DFT results

Calculations on Na4FeSbO6 in C2 with r2SCAN+U yield a largest spin moment within a sphere of 4.03 μB. With r2SCAN, we obtain for CrMnAl4 in P4/mmm a formation energy of -0.2 eV/atom. Calculations on a vanadium substitutional on Ga in hexagonal GaInO₃ in P6₃/mmc (substitution level 1/6) with r2SCAN0 yield a calculated gap between filled and empty levels of 3.135 eV, a net spin moment of the cell of 2 μB and a largest spin moment on one atom of 1.629 μB. With r2SCAN, we obtain for Ge₃NaP₃ in Pmc2₁ (evaluated at temperature T = 600 K) a frequency below which heat is carried in 100 nm grains (50%) of 67 cm-1 and a frequency below which heat is carried in 100 nm grains (90%) of 145 cm-1. Calculations on ordered Cd₀.₅Hg₀.₅Se₀.₈₇₅Te₀.₁₂₅ in Pmm2 with PET-OMat-S (machine-learned potential) (remark: without LO-TO splitting) yield a highest zone-center phonon of 173 cm-1. Calculations on Pd5BiS2 in I4/mmm with r2SCAN+rVV10 yield a magnetic moment of 0.0 μB/atom. With r2SCAN+rVV10, we obtain for C13H13NOSe in P-1 an electrons per atom (filled shells, N 2p) of 3.1, a band centre from the valence band top (filled shells, N 2p) of -7.03 eV, an electrons per atom (filled shells, Se 4p) of 4.4 and a band centre from the valence band top (filled shells, Se 4p) of -1.09 eV. With optB86b-vdW, we obtain for CaSn₄Te₅ (calcium tin telluride) in R3̄m a magnetic moment of 0.0 μB/atom.